HSE predicts that Na2MnIn2O6 (space group C2/m) has a calculated min. direct gap of 3.77 eV.
HSE predicts that C8H8CuN10O4 (space group P21/c) has a max. abs. magnetic moment per Cu atom (within atomic spheres) of 0.76 μ_B.
r2SCAN and r2SCAN+rVV10 gives Ca₂Ba₂P₂O (space group I4/mmm) a static dielectric constant of 22.
r²SCAN predicts that V₂H (space group I4₁/amd) has an average interband ε₂ between 800 and 2500 nm of 29.
r²SCAN predicts that Rh₆MnHf (space group P4/mmm) has a ΔEf of -0.5 eV/atom.
r²SCAN gives Sn₃Ni₄MgLa₂ (space group P-4m2) a spectral reflectance R(λ) at 450 nm of 42 %, a spectral reflectance R(λ) at 550 nm of 45 %, a spectral reflectance R(λ) at 633 nm of 50 % and a spectral reflectance R(λ) at 650 nm of 52 %.
r2SCAN+rVV10 predicts that In substituting for Ga in MgGa (space group P-6m2) (1 in 18) (remark: doubtful) has an electronic DOS in a window of about ±0.4 eV centered on the Fermi energy of 0.317 states/eV per atom.
r²SCAN gives rhombohedral UCaO₄ (evaluated at temperature T = 600 K) a κL,a of 5.6 W m⁻¹ K⁻¹, a lattice thermal conductivity along the b axis of 5.6 W m⁻¹ K⁻¹ and a c-axis phonon thermal conductivity kph of 4.5 W m⁻¹ K⁻¹.
r²SCAN predicts that AlPt₇Sr₂As₃ (space group I-4m2) has an electronic density of states at the Fermi level N(EF) of 0.33 per eV per atom.
r²SCAN gives AuRbC₂ (space group P4/mmm) an in-plane (ab) hole effective mass of 3.8 m_0 and a hole effective mass along [001] of 0.30 m_0.
HSE gives Mo₂AmCsO₈ (space group Pccm) a calculated energy band gap of 3.4 eV.
r2SCAN+rVV10 with HSE06 band edges predicts that a film of Pm-3m MgPd (110) on Ia-3 Mg₃P₂ (110) (remark: this method failed a lab check: a barrier's change between two metals on one substrate) has an n-type SBH of 0.76 eV and a p-type SBH of 1.47 eV.